compound	functional	remark	result
cubic KCl(100) on orthorhombic K2PtS2(001)	r2SCAN+rVV10	-	work of separation 0.307 J/m²; shortest distance across 2.99 Å; interface dipole 1.13 eV
bcc Nb(110) on orthorhombic CaB2O4(101)	r2SCAN+rVV10	this method failed a lab check: work of separation	work of separation 1.09 J/m²
zinc-blende BeTe(100) on cubic NaCl(100)	r2SCAN+rVV10	-	work of separation 0.507 J/m²; shortest distance across 2.12 Å; interface dipole 3.10 eV
CuAu(101) bonded to WO3(001)	r2SCAN+rVV10	this method failed a lab check: a work of adhesion's change between two substrates	work of separation 0.660 J/m²; work of adhesion (at most twice the metal's surface energy) 0.661 J/m²; contact angle 122 degrees
C49 ZrSi2(021) on δ-NbN(100)	r2SCAN+rVV10	-	work of separation 1.78 J/m²; shortest distance across 1.91 Å; contact potential 1.82 eV
Cu(111) bonded to Sc2Si2O7(110)	r2SCAN+rVV10	this method failed a lab check: a work of adhesion's change between two substrates	work of separation 0.74 J/m²; work of adhesion (at most twice the metal's surface energy) 0.74 J/m²; contact angle 127 degrees
monoclinic ScNbO4(11-1) on orthorhombic AgCu2PS4(010)	r2SCAN+rVV10	-	work of separation 0.601 J/m²; shortest distance across 2.01 Å; interface dipole -0.206 eV
Cmcm CaTi2O4(001) on I4/mcm CuAl2(110), fit 3	r2SCAN+rVV10	-	work of separation 1.51 J/m²; shortest distance across 1.90 Å; contact potential -1.90 eV
TiN(001) bonded to TiSi-terminated Ti5Si3(0001)	r2SCAN+rVV10	-	work of separation 2.07 J/m²; work of adhesion (at most twice the metal's surface energy) 2.07 J/m²; contact angle 81 degrees; spacing 1.80 Å
hexagonal Sr(0001) on monoclinic CuAl(001)	r2SCAN+rVV10	-	work of separation 2.17 J/m²; shortest distance across 2.93 Å; contact potential -1.51 eV
fcc Pt(110) on double perovskite Ca3WO6(010)	r2SCAN+rVV10	this method failed a lab check: work of separation	work of separation 1.73 J/m²
B2 HoRh(110) on hexagonal Ru(10-11), fit 4	r2SCAN+rVV10	-	work of separation 3.80 J/m²; shortest distance across 2.49 Å; contact potential -1.27 eV
cubic NaCl(100) on orthorhombic BaSi2O5(100)	r2SCAN+rVV10	-	work of separation 0.318 J/m²; shortest distance across 2.37 Å; interface dipole 1.52 eV
P63mc AlN(0001)A on P63mc ZnO(0001)B, fit 4	r2SCAN+rVV10	-	work of separation 5.01 J/m²; shortest distance across 1.82 Å
CsCl-type LiTl(111) on rhombohedral Bi2Te2S(0001)	r2SCAN+rVV10	this method failed a lab check: work of separation	work of separation 0.580 J/m²
Rh(001) on ZrN(001) (rock salt structure)	r2SCAN+rVV10	-	work of separation 3.96 J/m²; work of adhesion (at most twice the metal's surface energy) 3.96 J/m²; contact angle 73 degrees; spacing 2.20 Å
Au(001) bonded to MgSiN2(010)	r2SCAN+rVV10	this method failed its lab check	work of separation 1.18 J/m²; work of adhesion (at most twice the metal's surface energy) 1.18 J/m²; contact angle 99 degrees
tetragonal Ti4O5(101) on TiO2(101) (I4_1/amd)	r2SCAN+rVV10	this method failed a lab check: work of separation	work of separation 2.63 J/m²
Pm-3n V3Si(111) on Fm-3m Cu(111)	r2SCAN+rVV10	-	work of separation 3.47 J/m²; shortest distance across 2.45 Å; contact potential -1.00 eV
vacancy-ordered double perovskite Cs2ZrCl6(111) on rhombohedral RbPrSe2(0001)	r2SCAN+rVV10	-	work of separation 0.36 J/m²; shortest distance across 3.25 Å; interface dipole 1.55 eV
Tl(0001) bonded to Ti2N(110)	r2SCAN+rVV10	-	work of separation 2.14 J/m²; work of adhesion (at most twice the metal's surface energy) 0.938 J/m²; contact angle 0 degrees; spacing 1.66 Å
orthorhombic Cu2SnTe3(010) on cubic PmPo(100)	r2SCAN+rVV10	-	work of separation 1.07 J/m²; shortest distance across 3.00 Å; contact potential 1.36 eV
tetragonal W2B(101) on fcc Cu(111), fit 2	r2SCAN+rVV10	-	work of separation 3.94 J/m²; shortest distance across 2.26 Å; contact potential -0.547 eV
rock-salt KF(100) on tetragonal Rb2HgO2(001)	r2SCAN+rVV10	-	work of separation 0.234 J/m²; shortest distance across 2.74 Å; interface dipole 0.622 eV